Calculated properties

| Formula | Symmetry | Method | Result |
|---|---|---|---|
| MnRhP$_2$ | Pmc2$_1$ | r²SCAN | average atomic basin volume of manganese from Bader analysis 9.6 Å^3; average atomic basin volume of rhodium from Bader analysis 14.2 Å^3; average atomic basin volume of phosphorus from Bader analysis 14.9 Å^3 |
| NbIr$_2$Pt | P4/mmm | r²SCAN | average atomic basin volume of niobium from Bader analysis 11.2 Å^3; average atomic basin volume of iridium from Bader analysis 16.3 Å^3; average atomic basin volume of platinum from Bader analysis 16.4 Å^3 |
| Pd$_8$Au$_2$B | Imm2 | r²SCAN | average atomic basin volume of palladium from Bader analysis 15.3 Å^3; average atomic basin volume of gold from Bader analysis 17.7 Å^3; average atomic basin volume of boron from Bader analysis 6.2 Å^3 |
| PuSn$_3$ | Pm$\bar{3}$m | r²SCAN | average atomic basin volume of plutonium from Bader analysis 22.4 Å^3; average atomic basin volume of tin from Bader analysis 26.5 Å^3 |
| Y$_3$IrAu$_2$In$_3$ | P$\bar{6}$2m | r²SCAN | average atomic basin volume of yttrium from Bader analysis 15.8 Å^3; average atomic basin volume of iridium from Bader analysis 25.9 Å^3; average atomic basin volume of gold from Bader analysis 30.4 Å^3; average atomic basin volume of indium from Bader analysis 22.2 Å^3 |
| K2AgPbCl5 | Cmc21 | r2SCAN+rVV10 | average atomic basin volume of potassium from Bader analysis 20.9 Å^3; average atomic basin volume of silver from Bader analysis 22.6 Å^3; average atomic basin volume of lead from Bader analysis 24.0 Å^3; average atomic basin volume of chlorine from Bader analysis 31.7 Å^3 |
| Y$_2$Pd$_3$CuSi$_4$ | P$\bar{4}$m2 | r²SCAN | average atomic basin volume of yttrium from Bader analysis 15.2 Å^3; average atomic basin volume of palladium from Bader analysis 20.8 Å^3; average atomic basin volume of copper from Bader analysis 14.3 Å^3; average atomic basin volume of silicon from Bader analysis 15.2 Å^3 |
| C28H28MnN6O12 | P-1 | r2SCAN+rVV10 | average atomic basin volume of nitrogen from Bader analysis 13.8 Å^3; average atomic basin volume of hydrogen from Bader analysis 4.4 Å^3; average atomic basin volume of manganese from Bader analysis 10.6 Å^3; average atomic basin volume of carbon from Bader analysis 9.0 Å^3; average atomic basin volume of oxygen from Bader analysis 17.7 Å^3 |
| DyAsSe | Pnma | r²SCAN | average atomic basin volume of dysprosium from Bader analysis 15.8 Å^3; average atomic basin volume of arsenic from Bader analysis 23.2 Å^3; average atomic basin volume of selenium from Bader analysis 27.7 Å^3 |
| Sr$_2$MgPt$_3$Sb$_4$ | P$\bar{4}$m2 | r²SCAN | average atomic basin volume of strontium from Bader analysis 19.7 Å^3; average atomic basin volume of magnesium from Bader analysis 6.7 Å^3; average atomic basin volume of platinum from Bader analysis 27.6 Å^3; average atomic basin volume of antimony from Bader analysis 28.0 Å^3 |
| 2H-MoSe2 | P63/mmc | r2SCAN+rVV10 | average atomic basin volume of molybdenum from Bader analysis 13.8 Å^3; average atomic basin volume of selenium from Bader analysis 24.4 Å^3 |
| Sc$_3$Pd$_4$Cu | R$\bar{3}$m | r²SCAN | average atomic basin volume of scandium from Bader analysis 10.3 Å^3; average atomic basin volume of palladium from Bader analysis 21.9 Å^3; average atomic basin volume of copper from Bader analysis 14.3 Å^3 |
| SrCu$_4$TiO(PO$_4$)$_4$ | P42$_1$2 | r2SCAN+U | average atomic basin volume of strontium from Bader analysis 17.9 Å^3; average atomic basin volume of copper from Bader analysis 10.7 Å^3; average atomic basin volume of titanium from Bader analysis 7.7 Å^3; average atomic basin volume of phosphorus from Bader analysis 2.7 Å^3; average atomic basin volume of oxygen from Bader analysis 14.0 Å^3 |
| CsTlGa$_2$Br$_8$ | R$\bar{3}$ | r2SCAN+rVV10 | average atomic basin volume of cesium from Bader analysis 39.2 Å^3; average atomic basin volume of thallium from Bader analysis 33.6 Å^3; average atomic basin volume of gallium from Bader analysis 12.7 Å^3; average atomic basin volume of bromine from Bader analysis 40.1 Å^3 |
| Mg$_2$NiRhP$_2$ | Ibam | r²SCAN | average atomic basin volume of magnesium from Bader analysis 5.8 Å^3; average atomic basin volume of nickel from Bader analysis 11.9 Å^3; average atomic basin volume of rhodium from Bader analysis 17.4 Å^3; average atomic basin volume of phosphorus from Bader analysis 23.9 Å^3 |
| Cs2BaBe2F8 | R-3m | r²SCAN | average atomic basin volume of cesium from Bader analysis 31.1 Å^3; average atomic basin volume of barium from Bader analysis 24.7 Å^3; average atomic basin volume of beryllium from Bader analysis 1.3 Å^3; average atomic basin volume of fluorine from Bader analysis 15.7 Å^3 |
| Sc$_2$Rh$_5$SnGe$_2$ | P4/mbm | r²SCAN | average atomic basin volume of scandium from Bader analysis 10.8 Å^3; average atomic basin volume of rhodium from Bader analysis 19.0 Å^3; average atomic basin volume of tin from Bader analysis 17.6 Å^3; average atomic basin volume of germanium from Bader analysis 13.4 Å^3 |
| K$_3$CaNi$_2$F$_9$ | P$\bar{3}$m1 | r2SCAN+U | average atomic basin volume of potassium from Bader analysis 18.6 Å^3; average atomic basin volume of calcium from Bader analysis 10.9 Å^3; average atomic basin volume of nickel from Bader analysis 8.6 Å^3; average atomic basin volume of fluorine from Bader analysis 14.3 Å^3 |
| Y$_3$(SeO$_3$)$_4$F | P6$_3$ | r²SCAN | average atomic basin volume of yttrium from Bader analysis 12.2 Å^3; average atomic basin volume of selenium from Bader analysis 17.6 Å^3; average atomic basin volume of oxygen from Bader analysis 15.3 Å^3; average atomic basin volume of fluorine from Bader analysis 12.8 Å^3 |
| LaScGa6 | P4/mmm | r²SCAN | average atomic basin volume of lanthanum from Bader analysis 21.0 Å^3; average atomic basin volume of scandium from Bader analysis 11.8 Å^3; average atomic basin volume of gallium from Bader analysis 20.6 Å^3 |
| Sr2BiFeO6 | I4/m | r2SCAN+U | average atomic basin volume of strontium from Bader analysis 16.3 Å^3; average atomic basin volume of bismuth from Bader analysis 12.0 Å^3; average atomic basin volume of iron from Bader analysis 7.4 Å^3; average atomic basin volume of oxygen from Bader analysis 13.4 Å^3 |
| Sr3Mg7Pd4 | C2/m | r²SCAN | average atomic basin volume of strontium from Bader analysis 20.5 Å^3; average atomic basin volume of magnesium from Bader analysis 11.5 Å^3; average atomic basin volume of palladium from Bader analysis 46.6 Å^3 |
| Ca2LaNi | Cmcm | r²SCAN | average atomic basin volume of calcium from Bader analysis 19.8 Å^3; average atomic basin volume of lanthanum from Bader analysis 44.3 Å^3; average atomic basin volume of nickel from Bader analysis 38.6 Å^3 |
| ordered ZrI$_{0.5}$Br$_{2.5}$ | Amm2 | r2SCAN+rVV10 | average atomic basin volume of zirconium from Bader analysis 14.2 Å^3; average atomic basin volume of iodine from Bader analysis 44.8 Å^3; average atomic basin volume of bromine from Bader analysis 36.9 Å^3 |